With r2SCAN, we obtain for Zr2TcRu in Fm-3m an interband ε2 at 3 eV of 30 and an interband ε2 at 5 eV of 12. Calculations on O60Sr20Ti20 glass with r²SCAN+rVV10 (remark: a learned potential made the glass) yield a specific mass of 4.16 g/cm³. When Ag8SnSe6 (Pmn21) is measured, a = 11.07 Å (β', 298 K, on the paper's own axes). Calculations on orthorhombic Ag8SnSe6 with RPBE (remark: it relaxed far from the starting structure) yield a cell length a of 8.106 Å, a unit cell dimension b of 8.143 Å and a c-axis lattice parameter of 11.758 Å. Calculations on ScNiPt6 in P4/mmm with r2SCAN yield an electronic density of states at the Fermi level N(EF) of 0.94 per eV per atom. With r²SCAN+rVV10 with HSE06 band edges, we obtain for a selenium antisite on the tellurium site (Se_Te) in CaYCuTeSe2 in Cmcm, #63 (at the defect's most favorable μ limit) a defect formation enthalpy with the Fermi energy at midgap of 0.12 eV. Calculations on La3ZnO in Pm-3m, #221 with r²SCAN+rVV10 yield a V/N of 25 Å3/atom. Calculations on amorphous Hf53Si27Ba20 oxide with r²SCAN with HSE06's shift (remark: a learned potential made the glass) yield a computed Tauc bandgap Eg of 5.70 eV and a refractive index at 633 nm of 1.842. Calculations on ZrFe4Ni in F-43m with r2SCAN yield a site-resolved magnetic moment (Zr) of -0.53 Bohr magnetons, a site-resolved magnetic moment (Fe) of 2.55 Bohr magnetons and a site-resolved magnetic moment (Ni) of 0.78 Bohr magnetons. Calculations on a selenium vacancy (V_Se) in HgBeSe2 in Pna21, #33 (at (0.11, 0.15, 0.6) on Wyckoff site 4a, growth optimized to form this defect) with r²SCAN with HSE06 band edges yield a defect formation enthalpy with the Fermi energy at midgap of 1.48 eV. Calculations on S in P212121 with r²SCAN+rVV10 yield a nearest-neighbour S–S distance of 2.02 Å. With r2SCAN, we obtain for CuGa5S8 in P-42m, #111 a wavenumber of the most intense Raman band of 392 1/cm, an area percentage of the strongest Raman peak of 24, a Raman efficiency of the strongest peak of 1300 ×10⁻⁹ per cm per sr, a sum of the scattering efficiencies of all Raman lines of 5400 ×10⁻⁹ per cm per sr and a Tr(ε∞)/3 of 6.15. With r2SCAN, we obtain for Ta3GeC2 in P63/mmc, #194 (remark: metallic, and in good metals electrons carry most of the heat) a bulk modulus divided by modulus of rigidity of 2.21, a speed of longitudinal sound waves of 5.46 km s⁻¹, a shear wave velocity of 2.90 km s⁻¹, a Debye sound velocity vD of 3.24 km s⁻¹, a Debye temp. of 409 K and a κ_min of 1.1 W/m-K. With CHGNet 0.3.0 (machine-learned potential), we obtain for FeBi6O12 in R-3, #148 a Hill-averaged shear modulus GH of 23.72 GPa, a VRH Young's modulus of 56.15 GPa, a single-crystal elastic constant C11 of 108.5 GPa, a single-crystal elastic constant C12 of 52.33 GPa, a single-crystal elastic constant C13 of 7.21 GPa and a single-crystal elastic constant C33 of 19.92 GPa. With r²SCAN + spin-orbit coupling, we obtain for electron transport in InTe2Se in P21/m, #11 (remark: The undoped crystal's own electrons and holes change the coefficient by 10 μV/K or more up to 10²¹ per cm³ at 300 K, up to 10²¹ at 600 K and up to 10²¹ at 900 K, and the second set's often at heavier doping and lower temperature too. Those values, of which some even have their sign reversed, hang on the overlap, and on giving electrons and holes the same relaxation time. r2SCAN can close a real gap) a thermopower at 300 K for a doping level of 1e+18 cm⁻³ of 0 μV K⁻¹, a thermopower at 300 K for a doping level of 1e+19 cm⁻³ of 0 μV K⁻¹ and a thermopower at 300 K for a doping level of 1e+20 cm⁻³ of 0 μV K⁻¹. With r²SCAN+rVV10, we obtain for Rb(NH3)2Cl in Ibam, #72 a computed energy band gap of 5.1 eV. With r²SCAN+U, we obtain for Zn4CoO5 in P3m1, #156 a hydrostatic pressure coefficient of the energy gap of 4.5 meV/GPa, a computed change in band gap per unit volumetric strain of -0.67 eV, a computed hydrostatic deformation potential of the lowest direct gap (dE/d ln V) of -0.80 eV, a relative change in magnetic moment per unit volumetric strain, (dM/M)/(dV/V) of 0.12 and a bulk modulus B of 149 GPa. With r2SCAN, we obtain for Zr3Co5B2 in P4/mbm, #127 an average Bader volume per Zr atom of 13.0 Å³, an average Bader volume per Co atom of 13.6 Å³ and an average Bader volume per B atom of 8.9 Å³. With HSE12s, we obtain for Ti2Ag in I4/mmm, #139 (under uniaxial strain of -1.5% in the [001] direction) a V/N of 17 Å3/atom. Calculations on AgLiAl2Se4 in I-4, #82 with SOGGA yield a Hill-averaged shear modulus GH of 17.05 GPa, a VRH Young's modulus of 45.92 GPa, a single-crystal elastic constant C11 of 66.58 GPa, a single-crystal elastic constant C12 of 40.41 GPa, a single-crystal elastic constant C13 of 43.53 GPa and a single-crystal elastic constant C33 of 60.71 GPa. With r2SCAN, we obtain for the SnB2S4(010) surface in P21/c, #14 (top layer S, then B, from the bulk band edges) a surface IP of 5.7 eV. With r2SCAN, we obtain for BaCa3Ge2 in Pmc21 a per-axis rms displacement of Ba atoms from equilibrium at 0 K of 0.043 Å, a per-axis rms displacement of Ca atoms from equilibrium at 0 K of 0.059 Å and a per-axis rms displacement of Ge atoms from equilibrium at 0 K of 0.048 Å. With r²SCAN+rVV10, we obtain for CsC2N2I3 in Pmmn, #59 an elastic shear modulus of 4.7 GPa, a modulus of elasticity of 12.2 GPa, a Poisson's ratio σ of 0.31, a volumetric mass density of 3.87 g/cm³, a bulk modulus B of 10.4 GPa and an AU of 2.0. With r2SCAN, we obtain for a neutral barium vacancy (V_Ba) in Ba2AuAg3Sn4 in P-4m2, #115 (supercell size: 30 atoms, reference: pure elements) a defect formation enthalpy ΔHf of 3.8 eV. With r²SCAN+rVV10, we obtain for RbAg2VS4 in Ama2, #40 a CBM effective mass of 5.00 m_0.